Calculated properties

Li2CN2 (lithium cyanamide) (I4/mmm) by GGA-PBEsol → C33 141.6 GPa, C44 6.84 GPa, polycrystalline Poisson's ratio ν (Hill average) 0.361, polycrystalline longitudinal elastic wave velocity v_l 6.872 km/s, transverse elastic wave velocity in the polycrystal 3.201 km/s, θ_D from elastic constants 473.6 K
magnesium zinc telluride (MgZnTe2) (P-4m2), (001) in-plane biaxial strain of -4.5% by GGA-PBEsol → C33 80.03 GPa, C44 17.48 GPa, strain energy E_s 22.42 meV atom⁻¹, polycrystalline Poisson's ratio ν (Hill average) 0.376, polycrystalline longitudinal elastic wave velocity v_l 3.770 km/s, transverse elastic wave velocity in the polycrystal 1.682 km/s